Calculated properties

compound; space group; theory; remark; result
tetragonal LaScGa; P4/nmm; r²SCAN+rVV10; -; total magnetic moment 1.0 μB/formula unit
monoclinic Cs2(OH)Br; P21/m; r²SCAN+rVV10; -; total spin moment 0.00 μB/formula unit
orthorhombic AgPb2BiTe4; Cmmm; r²SCAN+rVV10; -; magnetic moment per formula unit 0.00 μB
cubic LiMgAs; F-43m; r²SCANh; -; total spin moment per formula unit 0.00 μB
orthorhombic KTi3NbO9; Pmn21; DFT-r2SCAN; -; total magnetic moment per formula unit 0.00 Bohr magnetons
trigonal In5As3Te2; P3m1; r²SCAN+rVV10; -; total magnetic moment per formula unit 0.00 Bohr magnetons
cubic Ti2NbMo; F-43m; DFT-r2SCAN; -; magnetic moment 2.23 μB/formula unit
cubic Rb2AgFeCl6; Fm-3m; PBE0; -; magnetic moment 0.00 μB/formula unit
monoclinic SrSbAs2; C2/m; r²SCAN+rVV10; -; magnetic moment 0.00 μB/formula unit
tetragonal FeIr8; I4/mmm; DFT-r2SCAN; -; total spin moment per formula unit 1.8 μB
cubic Tl2SiF6; Fm-3m; DFT-r2SCAN; -; total magnetic moment per formula unit 0.00 Bohr magnetons
monoclinic LiCaGdSe3; C2/m; DFT-r2SCAN; -; total magnetic moment per formula unit 0.00 μB
K3NpTi2Te6; C2/m; r²SCAN+rVV10; -; magnetic moment 6.0 μB/formula unit
AcFeO3; Pm-3m; DFT-r2SCAN; -; magnetic moment 0.00 μB per formula unit
orthorhombic PbLaInTe3; Imm2; r²SCAN+rVV10; -; M_tot 0.00 μB per formula unit
triclinic PbBeCrF6; P1; r²SCAN+U; -; net moment per formula unit 0.00 μB
TiWB2O8; I-4; DFT-r2SCAN; -; magnetic moment 0.00 μB per formula unit
BiAsO4; P21/c; DFT-r2SCAN; -; total spin moment 0.00 μB/formula unit
orthorhombic Ta4SbAs3; Pmm2; DFT-r2SCAN; -; net magnetic moment 0.00 μB per formula unit
triclinic Ge2(SH)2S3; P-1; r²SCAN+rVV10; -; net magnetic moment 0.00 μB/formula unit
trigonal Pt3SbTe2; P-3m1; r²SCAN+rVV10; -; magnetic moment 0.00 μB per formula unit
NBrO3; Cm; r²SCAN+D4; -; total spin moment 0.00 μB per formula unit
CuAu-type NiPt; -; mBEEF; -; total magnetic moment 1.26 μB/formula unit
triclinic Al11O15N; P1; DFT-HSE06; -; magnetic moment 0.00 μB/formula unit
cubic Ni3Si; Pm-3m; DFT-r2SCAN; -; total magnetic moment 0.00 μB per formula unit
hexagonal ScRhP; P-62m; DFT-r2SCAN; -; M_tot 0.00 μB per formula unit
triclinic Cd2B2O5; P-1; DFT-HSE06; -; total magnetic moment 0.00 μB/formula unit
tetragonal Fe2Ni3; I4/mmm; DFT-r2SCAN; -; total magnetic moment per formula unit 7.76 μB
tetragonal Pt5SiSb; P4/mmm; DFT-r2SCAN; -; magnetic moment 0.00 μB/formula unit
rhombohedral HfV2MoO6; R3; SCAN+rVV10; other calculations of this phase find no net moment; magnetic moment per formula unit 3.26 μB
hexagonal LuRh3; P63/mmc; DFT-r2SCAN; -; magnetic moment 0.00 μB/formula unit
tetragonal MnPbSeTe; P4mm; optB88-vdW; not the ground state; total spin moment 4.98 μB per formula unit